Crystal & Space group & Case & Method & Mean atomic volume [A^3/atom] \\
\hline
L21 Co2FeAl & - & uniaxially strained by +0.75% along [111] & HSE & 11.6 \\
KAg2Hg2F7 & Imm2 & - & r²SCAN & 16.9 \\